{"compound": "potassium chlorate(V)", "space_group": "No. 62", "method": "DFT (r2SCAN)", "magnetic moment [μB per formula unit]": 0.00}
{"compound": "olivine-type Mg2SiS4", "space_group": "No. 62", "method": "r²SCAN+rVV10", "magnetic moment [μB per formula unit]": 0.00}
{"compound": "σ-dinickel diphosphate", "space_group": "No. 14", "method": "r²SCAN+U", "magnetic moment [μB per formula unit]": 0.00}
{"compound": "Nb5VW4", "space_group": "No. 123", "method": "DFT (r2SCAN)", "magnetic moment [μB per formula unit]": 0.00}
{"compound": "AgFe2SbTe4", "space_group": "No. 40", "method": "DFT-LDA", "remark": "not the ground state", "magnetic moment [μB per formula unit]": 6.54}
{"compound": "ScTaGe", "space_group": "No. 139", "method": "DFT (r2SCAN)", "remark": "the magnetic order is undecided", "magnetic moment [μB per formula unit]": 0.00}
{"compound": "zirconium chloride", "space_group": "No. 43", "method": "r²SCAN+rVV10", "magnetic moment [μB per formula unit]": 0.00}
{"compound": "CoZnPF", "space_group": "No. 139", "method": "r²SCAN+rVV10", "remark": "the magnetic order is undecided", "magnetic moment [μB per formula unit]": 0.06}
{"compound": "LiNbO3-type nickel titanium trioxide", "method": "r²SCAN+U", "magnetic moment [μB per formula unit]": 0.00}
{"compound": "NbVCl6", "space_group": "No. 225", "method": "LDA+U", "remark": "another spin order may be lower", "magnetic moment [μB per formula unit]": 2.0}
{"compound": "MnCo3Pt2Ni2", "space_group": "C2/m", "method": "revPBE", "remark": "another spin order may be lower", "magnetic moment [μB per formula unit]": 10.32}
{"compound": "Ni2PtN", "space_group": "No. 63", "method": "DFT (PBEsol)", "magnetic moment [μB per formula unit]": 0.00}
{"compound": "LiAlSnS4", "space_group": "No. 82", "method": "r²SCAN+rVV10", "magnetic moment [μB per formula unit]": 0.00}
{"compound": "Ce6IrO12", "space_group": "R-3", "method": "DFT (PBEsol)", "remark": "another spin order may be lower", "magnetic moment [μB per formula unit]": 3.00}
{"compound": "trinickel tellurate", "space_group": "No. 146", "method": "r²SCAN+U", "magnetic moment [μB per formula unit]": 0.00}
{"compound": "orthorhombic-I zirconium(IV) oxide", "space_group": "No. 61", "method": "DFT (PBEsol)", "magnetic moment [μB per formula unit]": 0.00}
{"compound": "ThCr2Si2-type SrCo2P2", "space_group": "I4/mmm", "method": "DFT (r2SCAN)", "remark": "the magnetic order is undecided", "magnetic moment [μB per formula unit]": 1.15}
{"compound": "Bi2NiO6", "space_group": "No. 162", "method": "r²SCAN+U", "magnetic moment [μB per formula unit]": 0.00}
{"compound": "Sr2CoTcO6", "space_group": "No. 87", "method": "DFT (r2SCAN)", "remark": "not the ground state", "magnetic moment [μB per formula unit]": 2.0}
{"compound": "Li2Mn3F8", "space_group": "P-1", "method": "r²SCAN+U", "magnetic moment [μB per formula unit]": 5.00}
{"compound": "Fe3WB4", "space_group": "No. 7", "method": "DFT (PBEsol)", "remark": "another spin order may be lower", "magnetic moment [μB per formula unit]": 4.09}
{"compound": "Zn2Sn2As3N", "space_group": "No. 5", "method": "DFT (r2SCAN)", "magnetic moment [μB per formula unit]": 0.00}
{"compound": "K2CuVS4", "space_group": "No. 70", "method": "r²SCAN+rVV10", "magnetic moment [μB per formula unit]": 0.00}
{"compound": "germanium(II) telluride", "space_group": "No. 198", "method": "r²SCAN+rVV10", "magnetic moment [μB per formula unit]": 0.00}
{"compound": "triiron phosphide", "space_group": "No. 82", "method": "PBE+D3", "magnetic moment [μB per formula unit]": 5.37}
{"compound": "Hf2CrNi", "space_group": "P4/mmm", "method": "DFT-LDA", "magnetic moment [μB per formula unit]": 0.83}
{"compound": "tungsten(IV) oxide", "space_group": "No. 60", "method": "r²SCAN+U", "magnetic moment [μB per formula unit]": 0.00}
{"compound": "La3Mg", "space_group": "No. 221", "method": "DFT (r2SCAN)", "magnetic moment [μB per formula unit]": 0.00}
{"compound": "KGaUBr6", "space_group": "P-31c", "method": "r²SCAN+U", "magnetic moment [μB per formula unit]": 2.00}
{"compound": "YPt2Si2", "space_group": "No. 129", "method": "DFT (r2SCAN)", "magnetic moment [μB per formula unit]": 0.00}
{"compound": "MgPtSn2", "space_group": "No. 63", "method": "DFT (r2SCAN)", "magnetic moment [μB per formula unit]": 0.00}
{"compound": "orthorhombic lanthanum yttriate", "space_group": "No. 62", "method": "r²SCANh", "magnetic moment [μB per formula unit]": 0.00}